Calculated properties

Crystal  Symmetry  Case  Functional  κL,a [W m⁻¹ K⁻¹]  Lattice thermal conductivity κl in the b direction [W m⁻¹ K⁻¹]  Lattice thermal conductivity along the c axis [W m⁻¹ K⁻¹]
Zr2Pd2InSb  I-42d  at T = 600 K  DFT-r2SCAN  5.8  5.8  5.5
Ba2SrSb2  P-3m1  at T = 300 K  r²SCAN+rVV10  1.0  1.0  1.2